NpInMgCl6 (P-31c) by r²SCAN+U -> depth of the other spin channel's band edge below the valence band maximum 0.60 eV, E_CBM(opposite spin) − E_CBM 0.82 eV
ordered Y3In0.5Al0.5 (P4/mmm) by r²SCAN -> bulk modulus B 49 GPa
GaZn2O2N (Cmc21), Mg-on-Ga substitution (Mg_Ga) by r²SCAN with HSE06 band edges -> unpaired electron count at charge 0 1, unpaired electron count at charge -1 0.00
ZnO (P63mc), (10-10) surface, ending in ZnO over Zn2O2 by r²SCAN -> offset of occupied surface levels above the VB edge 0.66 eV, mean in-plane tensile surface stress -1.2 N/m
Zr/Si (100) by r²SCAN with HSE06 band edges -> Ec − EF at the interface -0.0223 eV, EF − Ev at the interface 1.14 eV [lab value: Zr on Si: Schottky barrier for electrons = 0.55 eV (n-type; contact is a silicide of the listed metal), Schottky barrier for holes = 0.55 eV ((111) face, p-type, polycrystalline contact, photoresponse)]
Ti3SbS8 (R-3m) by r²SCAN+rVV10 -> spectral width of the indefinite-permittivity range 0.05 eV, interband ε2 averaged over 800–2500 nm 8.5
SnTeSe4 (C2/m) by LDA (remark: doubtful: it relaxed to a cell whose proportions differ from the given one's by over 8%) -> GH 17.38 GPa, modulus of elasticity (Hill average) 46.68 GPa, VRH Poisson's ratio 0.343
CrMn2CuO6 (P1) by r²SCAN+U -> volume magnetization μ0M 1.06 T
NiCu3Ag2 (P-3m1) by r²SCAN -> a 2.691 Å, c-axis lattice parameter 12.77 Å, density ρ 9.641 g/cm^3, average nearest-neighbor distance 2.578 Å, shortest center-to-vertex distance in the Ag coordination polyhedron 2.691 Å, distance from silver to the furthest atom in its first coordination sphere 2.727 Å
Ir5Ni (P4/mmm), +2% biaxial strain in the (110) plane by r²SCAN (remark: doubtful) -> energy relative to the unstrained structure 19.22 meV/atom
CsCmS2 (R-3m) by r²SCAN+rVV10 -> M_tot 0.00 μB per formula unit
Mg3IrIn (P21/m) by r²SCAN -> CIELAB lightness 79, a* value -1, yellowness (b*) -1, C* value in CIELAB color space 1
B2 AlPd by r²SCAN -> unscreened intraband plasma energy 8.29 eV, lowest volume plasmon energy Ep 2.38 eV, optical transparency window width ΔE above the plasmon 0.00 eV, plasmonic quality factor −ε1/ε2 at 633 nm 6.1, solar-weighted absorptance of an optically thick sample 24 %, T_vis of a 10 nm film 77 %
Al2GaRu3 (Cmmm) by r²SCAN -> R(450 nm) 38 %, R(550 nm) 23 %, R(633 nm) 56 %, R(650 nm) 65 %
Ru2PuSi2 (I4/mmm) by r²SCAN -> theoretical electronic band gap 0.00 eV
C19H16O (Cc) by r²SCAN+rVV10 -> n(C 2p) per atom summed over filled states 2.8, centroid of the occupied C 2p PDOS (E_VBM = 0) -4.53 eV, n(H 1s) per atom summed over filled states 0.7, centroid of the occupied H 1s PDOS (E_VBM = 0) -5.44 eV, n(O 2p) per atom summed over filled states 4.6, centroid of the occupied O 2p PDOS (E_VBM = 0) -3.10 eV
Cu2RhTeO6 (P-1) by r²SCAN -> C45 -4.0 GPa, C46 -5.9 GPa, C56 -10.9 GPa
InPS2Se2 (P1) by PBEsol -> GH 11.69 GPa, modulus of elasticity (Hill average) 29.41 GPa, VRH Poisson's ratio 0.258, vL (polycrystal) 3.003 km/s, shear sound speed (polycrystalline) 1.715 km/s
I-42d ZnGeP2 (110)/I-42d CuGaSe2 (110) heterostructure by r²SCAN+rVV10 with HSE06 band edges -> valence band offset (ZnGeP2 relative to CuGaSe2) -0.0286 eV, conduction band offset (ZnGeP2 relative to CuGaSe2) 0.475 eV
ordered Ba0.5Sr0.5Zn (P4/mmm) by r²SCAN -> ε′(633 nm) -7.3, imaginary relative permittivity (2nk) at 633 nm 12
C5H11KO8S (P21) by r²SCAN+rVV10 and r²SCAN (remark: signs depend on the cell's orientation) -> e34 component of the piezoelectric stress tensor -0.18 C m⁻², e36 component of the piezoelectric stress tensor 0.05 C m⁻²
pyrochlore Ir2Bi2O7 by r²SCAN -> volume 12.5 Å³/atom
alpha-cristobalite GeO2 (P41212) by PBEsol (remark: doubtful: two programs disagree under PBEsol) -> VRH Poisson's ratio 0.051 [lab value: GeO2 (amorphous): Poisson's ratio = 0.21]
C7H8Br3N (P21/c) by r²SCAN+rVV10 -> electron effective mass at 13° from c* 5.3 m_e, electron mass parallel to the b-axis 12 m_e, electron effective mass along a direction 13° from [100] 16 m_e